Simulation summary

## Co2ScSnO6 [R3]
r²SCAN+U results
total magnetic moment per formula unit: 3.0 μB

## Ba4P2O [Cmce]
r2SCAN meta-GGA results
total magnetic moment per formula unit: 0.00 μB

## MnFe2Ni [P4/mmm]
r2SCAN meta-GGA results
total magnetic moment per formula unit: 10.06 μB

## Rb3VO4 (rubidium orthovanadate) [I-42m]
r²SCAN+rVV10 results
total magnetic moment per formula unit: 0.00 μB

## SrCa2CdO4 [R-3m]
r2SCAN meta-GGA results
total magnetic moment per formula unit: 0.00 μB

## GeTe (germanium monotelluride) [P63mc]
r²SCAN+rVV10 results
total magnetic moment per formula unit: 0.00 μB

## Al16Hf7SiO40 [Pmm2]
r²SCAN0 results
total magnetic moment per formula unit: 0.00 μB

## K3Co2BiO6 [C2/m]
DFT (PBEsol) results
remark: not the ground state
total magnetic moment per formula unit: 6.07 μB

## YCoRu [Imma]
r2SCAN meta-GGA results
total magnetic moment per formula unit: 0.00 μB

## CaLa2MgAl2 [Cmmm]
DFT (PBE) results
total magnetic moment per formula unit: 0.00 μB

## Ca15PoS14 [Immm]
r²SCANh results
total magnetic moment per formula unit: 0.00 μB

## Hf2Ge [P-62m]
r2SCAN meta-GGA results
total magnetic moment per formula unit: 0.00 μB

## LaAlI6 [P-1]
r2SCAN meta-GGA results
total magnetic moment per formula unit: 0.00 μB

## Ba4Pb3Ti4Nb4O24 [R-3m]
r2SCAN meta-GGA results
remark: the magnetic order is undecided
total magnetic moment per formula unit: 0.18 μB

## RbTl4Te3 [P4/mmm]
r²SCAN+rVV10 results
total magnetic moment per formula unit: 0.00 μB

## Ag2HgAuI6 [P1]
r²SCAN+rVV10 results
total magnetic moment per formula unit: 0.00 μB

## LiMn3Te4 [P-3m1]
r2SCAN meta-GGA results
total magnetic moment per formula unit: 4.12 μB

## NaCl-type calcium monoselenide
HSE06+D3 results
total magnetic moment per formula unit: 0.00 μB

## Tl5Cu4Sc10Se4S16 [P2/m]
r²SCAN+rVV10 results
total magnetic moment per formula unit: 0.00 μB

## PtGeS [Pca21]
HSE06 hybrid DFT results
total magnetic moment per formula unit: 0.00 μB

## Ta5N3 [P-3c1]
r2SCAN meta-GGA results
total magnetic moment per formula unit: 0.00 μB

## CoCrSi2 [P21]
DFT (PBE) results
total magnetic moment per formula unit: 0.60 μB

## CuS2Br6 [P-1]
r²SCAN+rVV10 results
total magnetic moment per formula unit: 0.00 μB

## SrBiI [P4/nmm]
DFT (PBEsol) results
total magnetic moment per formula unit: 0.00 μB